DFT results

Pb2Mn2O5 [Pnma] was studied in HSE06, where its computed band gap equals 1.7 eV.